First-principles data

[PBEsol] Ga₃NiY₃Si₂ [P6̄2m, hexagonal]: unit cell volume (Z = 1) = 163.5 Å³
[r²SCAN] Ir₄SiGe₃ [R3, rhombohedral]: unit cell volume (hexagonal axes) = 341.2 Å³, number of atoms in the cell = 24
[r²SCAN] NaAuHfO3 [P21/m]: unit cell volume (Z = 2) = 174.0 Å³
[optB86b-vdW] TaTiSe₄ [P2/m, monoclinic]: unit cell volume = 130.6 Å³, number of formula units Z = 1
[r²SCAN] Fe2TeSe3 [Pm]: unit cell volume = 106.0 Å³, number of atoms in the cell = 6, volume per atom = 17.67 Å³
[r²SCAN] vanadium antimonate [Pnna, orthorhombic]: unit cell volume = 299.8 Å³, number of formula units Z = 4
[PBEsol] GaFe₂AgTe₄ [P1, triclinic] (remark: not the ground state): unit cell volume (16 atoms) = 440.1 Å³
[r²SCAN+rVV10] NiC6 [P6/mmm]: unit cell volume = 57.33 Å³, number of atoms in the cell = 7
[PET-OMat-S (machine-learned potential)] Al₂Pd₅Y [I4/mmm, tetragonal]: unit cell volume (Z = 2) = 257.2 Å³
[r²SCAN] CdHgSTe [R3m]: unit cell volume (hexagonal axes) = 365.4 Å³, number of atoms in the cell = 12
[PBE] rock-salt tantalum carbide: unit cell volume (Z = 4) = 89.70 Å³
[r²SCAN] γ-ZrH [P42/mmc]: unit cell volume (4 atoms) = 52.44 Å³